Calculated properties

According to HSE06, rhombohedral Eu<sub>4</sub>NiRe<sub>2</sub>O<sub>12</sub> in R3m has a theoretical energy gap of 0.28 eV. At the PBEsol level, tetragonal LaRh<sub>2</sub>GeP in I4mm shows a theoretical energy gap of 0.00 eV. According to r2SCAN, Sc5N4 in R-3m has a ΔE<sub>f</sub> of -1.94 eV/atom. According to r2SCAN, a substitutional lead impurity at the tin site in stannite copper cadmium tin sulfide in I-42m (1 of 4 replaced) has an a-axis lattice constant of 5.603 angstrom, a length of lattice vector c of 10.93 angstrom, a mean dopant–neighbour distance over the 4 closest atoms of 2.577 angstrom and a change in cell volume per atom of 1.115 %. At the r2SCAN level, hexagonal VNi<sub>6</sub>Pt in P-6m2 shows an average QTAIM atomic volume of V of 9.5 Å^3, an average QTAIM atomic volume of Ni of 10.9 Å^3 and an average QTAIM atomic volume of Pt of 16.1 Å^3. According to r2SCAN+U, tetragonal Rb<sub>2</sub>CaFeF<sub>6</sub> in I4/mmm has a volume magnetization μ<sub>0M</sub> of 0.29 T. At the r2SCAN with HSE06 band edges level, a nitrogen-on-tin antisite in spinel tin nitride (Wyckoff position 8a at (0.12, 0.12, 0.12), chemical potentials set by the host's decomposition phases) (remark: further charges may be stable) shows a midgap formation energy of 5.09 eV. At the r2SCAN level, monoclinic BaAg<sub>2</sub>SiSe<sub>2</sub>S<sub>2</sub> in C2 shows a theoretical density of 5.03 g cm⁻³, an energy above the convex hull of competing phases of 9 meV/atom and an E<sub>coh</sub> per atom of 3.92 eV/atom. According to HSE06, with r2SCAN's spin-orbit correction, monoclinic SrSnS<sub>2</sub> in Pm (wavelength: 580, thickness: 500, diameter: 5, bias: 0, gap: HSE06, bands: semilocal) has a theoretical photodiode band gap of 0.93 eV. According to r2SCAN+rVV10 with HSE06 band edges, CaCrO<sub>4</sub>(100) (I4<sub>1</sub>/amd) deposited on V<sub>2</sub>O<sub>5</sub>(001) (P2<sub>1</sub>/m) has a valence-band edge of CaCrO<sub>4</sub> above that of V<sub>2</sub>O<sub>5</sub> of 1.59 eV and a conduction-band edge of CaCrO<sub>4</sub> above that of V<sub>2</sub>O<sub>5</sub> of 2.32 eV. At the r2SCAN+rVV10 level, triclinic Al<sub>3</sub>(PO<sub>4</sub>)<sub>2</sub>F<sub>3</sub>·7H<sub>2</sub>O in P-1 shows a hole effective mass along [10−1] of 6.3 m_e. According to r2SCAN+rVV10, SnCdZn2O4 in P3m1 has a theoretical energy gap of 0.00 eV.